KFeAs2O7 (space group P2_1/c, no. 14), element: O / r2SCAN+U / surface oxygen vacancy formation energy: 1.50 eV